Simulation summary

rSCAN gives Lu2SbTe (space group R3m) a unit cell volume (hexagonal axes, 12 atoms) of 338.8 Å³. PBE predicts that TaVO$_5$ (space group I4mm) has a unit cell volume of 243.2 Å³ and a number of formula units Z of 2. r²SCAN+rVV10 gives IrRu$_3$ (space group Pm-3m) a unit cell volume (Z = 1) of 54.70 Å³. PBEsol gives BaZnAlSi$_2$ (space group I-4m2) a unit cell volume of 202.6 Å³, a number of atoms in the cell of 10 and a volume per atom of 20.26 Å³. PBEsol predicts that MgY$_2$Se$_4$ (space group Fmm2) (remark: doubtful: a label or description may not fit the structure that was computed) has a unit cell volume of 709.2 Å³ and a number of formula units Z of 4. r2SCAN predicts that SrCaCo$_2$O$_5$ (space group Pmmm) has a unit cell volume (9 atoms) of 107.1 Å³ and a volume per atom of 11.90 Å³. r2SCAN predicts that ZnIn$_2$ (space group I4/mcm) has a unit cell volume (12 atoms) of 264.9 Å³ and a volume per atom of 22.08 Å³. r²SCAN+U gives Tl3Mo4O12 (space group R-3) a unit cell volume (hexagonal axes, Z = 6) of 2088 Å³. GAM predicts that SrY$_2$Te$_4$ (space group P2/m) has a unit cell volume of 273.2 Å³ and a number of formula units Z of 1. r2SCAN gives Sr$_2$Sc$_4$SO$_7$ (space group C2/m) a unit cell volume of 384.5 Å³ and a number of formula units Z of 2. PBE+U gives BaGdMn$_2$O$_5$ (space group P4/mmm) a unit cell volume of 124.8 Å³ and a number of atoms in the cell of 9. r2SCAN predicts that VGaSi2 (space group C2) has a unit cell volume (Z = 40) of 2280 Å³ and a volume per atom of 14.25 Å³. SevenNet-0 (machine-learned potential) gives monoclinic ZrO2 (space group P21/c) a unit cell volume (12 atoms) of 146.6 Å³. r2SCAN predicts that ZrTc$_2$Ga (space group Fm-3m) has a unit cell volume (Z = 4) of 253.6 Å³ and a volume per atom of 15.85 Å³. r²SCAN+D4 gives 2H-WSe2 (space group P63/mmc) a unit cell volume of 124.9 Å³, a number of atoms in the cell of 6 and a volume per atom of 20.82 Å³. MACE-MPA-0 (machine-learned potential) predicts that KAuO (space group I4/mmm) has a unit cell volume of 564.1 Å³ and a number of atoms in the cell of 24.